Simulation summary

* CsVSe2 [P-1]: r2SCAN+rVV10 density 4.30 g/cm³, energy above the convex hull of competing phases 52 meV/atom, cohesive energy of the solid 3.97 eV per atom
* FeSeS [P2/m], (1+1) SL: PET-OMat-S (machine-learned potential) direction-averaged lattice contribution to the thermal conductivity at room temperature 20.49 W/m·K, directionally averaged lattice thermal conductivity at room temperature without isotope scattering 22.51 W/m·K
* CaAl2Se4 [I-4]: DFT-PBEsol lowest q = 0 optical phonon frequency ν_opt (minus sign if imaginary) 77.28 1/cm, mean high-frequency relative permittivity 6.069, direction-averaged n(0) 2.463, ne − no -0.113
* Nb2CN [P4/mmm]: DFT-PBE density of states within about 0.2 eV of the Fermi energy 0.429 states/eV per atom, Fermi-surface average of vF 8.118 10⁵ m/s